Q: What does vdW-DF3-opt2 give for CaLa2Zn3 in P4/mmm?
A: The density of states within about 0.4 eV of the Fermi level is 0.840 states/eV per atom.

Q: What does optPBE-vdW give for β-MoGe2 in I4/mmm?
A: The density of states within about 0.4 eV of the Fermi level is 0.287 states/eV per atom.

Q: What does DFT-PBEsol give for neutral Fe on the Ge site (site 2 of 3) in ZrFe6Ge6 in P6/mmm (39-atom cell) (remark: not the ground state)?
A: The density of states within about 0.4 eV of the Fermi level is 0.962 states/eV per atom, the spin polarisation near the Fermi level is -34.30 %, the net spin moment of the cell is 27.74 μB and the largest spin moment on one atom is 2.787 μB.

Q: What does DFT-PBEsol give for a neutral C interstitial in HfZrCS in P-6m2 (32-atom cell)?
A: The density of states within about 0.4 eV of the Fermi level is 0.252 states/eV per atom.

Q: What does optB88-vdW give for MnAu4 in C2/m (remark: not the ground state)?
A: The density of states within about 0.4 eV of the Fermi level is 0.404 states/eV per atom and the largest spin moment on one atom is 3.868 μB.
Measurements on MnAu4 (I4/m) find an ordered moment of 4.15 μB (for Mn, ordered alloy).

Q: What does HSEsol give for V substituting for Ti in Ti2GaC MAX phase in P63/mmc (1 in 16)?
A: The density of states within about 0.4 eV of the Fermi level is 0.262 states/eV per atom.

Task: estimate the DFT (r2SCAN) result for Ti10CdIn in C2/m (-3% uniaxial strain along [100], other dimensions held).
Answer: density of states within about 0.4 eV of the Fermi level 1.204 states/eV per atom, energy relative to the unstrained cell 7.407 meV/atom and uniaxial stress, positive in tension -4.467 GPa

Task: estimate the HLE17 result for RuRh2In3 in I4/mmm (I4/mmm order with 56% unlike pairs) (remark: doubtful: the average over energy may be far from the value at the Fermi level itself, and can even change the other way).
Answer: density of states within about 0.4 eV of the Fermi level 0.325 states/eV per atom

Q: What does AM05 give for Fe4Co8In3Ga in Pm-3m?
A: The density of states within about 0.4 eV of the Fermi level is 0.675 states/eV per atom, the spin polarisation near the Fermi level is -32.39 % and the largest spin moment on one atom is 2.863 μB.

Task: estimate the optB88-vdW result for a neutral Pd-site vacancy in Pt2PdGe in Fmmm (32-atom cell).
Answer: density of states within about 0.4 eV of the Fermi level 0.402 states/eV per atom

Task: estimate the DFT (r2SCAN) result for In5Ga3P8 in C2/m.
Answer: density of states within about 0.4 eV of the Fermi level 0.430 states/eV per atom

Task: estimate the hybrid DFT (HSE06) result for a neutral H interstitial in Pt3B in P2221 (32-atom cell).
Answer: density of states within about 0.4 eV of the Fermi level 0.323 states/eV per atom

Q: What does hybrid DFT (HSE06) give for Nb3Ru in C2/m?
A: The density of states within about 0.4 eV of the Fermi level is 0.466 states/eV per atom.

Task: estimate the DFT (r2SCAN) result for Sc6Ru4FeCo in P4/mmm (2 + 2 superlattice) (remark: doubtful).
Answer: density of states within about 0.4 eV of the Fermi level 0.696 states/eV per atom, spin polarisation near the Fermi level -17.70 % and largest spin moment on one atom 2.444 μB

Task: estimate the DFT (r2SCAN) result for Fe2RuNi2Cu in C2 (spins parallel).
Answer: density of states within about 0.4 eV of the Fermi level 0.879 states/eV per atom, spin polarisation near the Fermi level -16.80 % and largest spin moment on one atom 3.063 μB

Task: estimate the vdW-DF-cx result for Ti2MnIr2NiAl2 in P-4m2.
Answer: density of states within about 0.4 eV of the Fermi level 0.481 states/eV per atom